At the r²SCAN+rVV10 level, orthorhombic AuTe2Br (space group No. 63) shows a spin polarization of the current (negative for minority spin) of 0.0 %, an rms Fermi velocity of 5.26 10⁵ m/s, a minimum plasma frequency over all directions of 0.20 eV, a ρλ of 143.6 10⁻¹⁶ Ω m², a minimum ρλ over the transport axes of 88.0 10⁻¹⁶ Ω m² and a largest intraband plasma frequency of 1.95 eV.